monoclinic C₁₃H₉CoNO₅ in C2/c
functional: r²SCAN+rVV10
elastic constant (C44): 6.5 GPa
elastic constant (C55): 20.7 GPa
elastic constant (C66): 7.7 GPa
elastic constant (C15): 32.6 GPa
elastic constant (C25): 10.1 GPa
elastic constant (C35): 9.9 GPa

La2C2O in C2/c
functional: r2SCAN
elastic constant (C46): 5.0 GPa

La2AuZn4Ga3 in P-4m2
functional: r2SCAN
elastic constant (C11): 146 GPa
elastic constant (C12): 33.4 GPa
elastic constant (C13): 67.3 GPa
elastic constant (C33): 126 GPa
elastic constant (C44): 48.2 GPa
elastic constant (C66): 38.9 GPa

monoclinic BiSiF<sub>7</sub> in P2<sub>1</sub>, No. 4
functional: r2SCAN
elastic constant (C11): 70.3 GPa
elastic constant (C12): 36.0 GPa
elastic constant (C13): 42.4 GPa
elastic constant (C22): 60.0 GPa
elastic constant (C23): 19.6 GPa
elastic constant (C33): 140 GPa